When triclinic C$_{10}$H$_{10}$N$_{4}$OS (P$\bar{1}$) is calculated with r²SCAN+rVV10, the C$_{24}$ is 4.3 GPa, the C$_{25}$ is -5.4 GPa, the C$_{26}$ is -15.4 GPa, the C$_{34}$ is 5.5 GPa, the C$_{35}$ is 4.3 GPa and the C$_{36}$ is 1.6 GPa. When Ca3MnFe2O8 (P21) is calculated with r²SCAN+U shifted to the HSE06 gap, the threshold energy for direct absorption of 1 per micrometer is 3.12 eV, the computed onset energy in excess of the band gap E$_{g}$ is 0.07 eV, the threshold energy for direct absorption of 10 per micrometer is 3.45 eV, the α$_{direct}$ at λ = 589 nm is 0.00 per μm and the ideal solar conversion efficiency of a 0.5 micron thick PV cell without phonon-assisted absorption is 3.4 %. We ran r²SCAN on rhombohedral La$_{2}$YCu$_{2}$Ga$_{2}$ (R$\bar{3}$m) and found that its maximum ρλ over the transport axes is 19.6 ×10⁻¹⁶ Ω m². When a nanosheet of trigonal YHBrI (P$\bar{3}$m1) (3-layer-thick film) is calculated with rVV10, the cleavage energy is 0.31 J/m². We ran r²SCAN + spin-orbit coupling on mobile holes (h⁺) in antifluorite rubidium selenide (remark: The holes are so heavy that they may hop rather than move in bands, which the calculation assumes) and found that its 900 K Seebeck coefficient when doped to 1e+18 carriers per cubic centimeter is 861 μV/K, its 900 K Seebeck coefficient when doped to 1e+19 carriers per cubic centimeter is 663 μV/K, its 900 K Seebeck coefficient when doped to 1e+20 carriers per cubic centimeter is 464 μV/K and its 900 K Seebeck coefficient when doped to 1e+21 carriers per cubic centimeter is 266 μV/K. When InS (Pnnm) (-1.2% biaxial strain in the (100) plane) is calculated with r²SCAN, the elastic strain energy is 1.435 meV per atom and the mean in-plane stress (negative in compression) is -0.760 GPa. When orthorhombic ScVO$_{2}$Br$_{2}$ (Pmm2) is calculated with TASK, the computed bandgap is 0.00 eV. We ran PET-OMAD-S (machine-learned potential) on CaSnSe2 (P4/mmm) and found that its highest zone-center phonon frequency of the computed cell is 179.4 cm^-1 and its enthalpy of mixing ΔH$_{mix}$ from the Fm$\bar{3}$m end members SnSe and CaSe is 0.457 meV per atom. We ran r²SCAN+rVV10 with HSE06 band edges on the Ba$_{3}$V$_{2}$O$_{8}$(0001)/CaF$_{2}$(111) heterojunction and found that its barrier height for holes going from Ba$_{3}$V$_{2}$O$_{8}$ to CaF$_{2}$ is 2.65 eV and its barrier height for electrons going from CaF$_{2}$ to Ba$_{3}$V$_{2}$O$_{8}$ is -1.50 eV. We ran r²SCAN+rVV10 on hexagonal CuI(11$\bar{2}$0) deposited on monoclinic BiVO$_{4}$(010) and found that its ideal work of separation is 0.463 J/m², its shortest distance across the interface is 1.95 Å and its interfacial dipole shift is -0.292 eV. We ran r²SCAN+rVV10 on orthorhombic CsAgHgSe$_{2}$ (Cmme) and found that its average QTAIM atomic volume of Cs is 37.8 Å3, its average QTAIM atomic volume of Ag is 24.8 Å3, its average QTAIM atomic volume of Hg is 24.0 Å3 and its average QTAIM atomic volume of Se is 32.7 Å3. When K3PmDy2O6 (C2/m) is calculated with r²SCAN, the ΔE$_{f}$ is -2.98 eV atom⁻¹.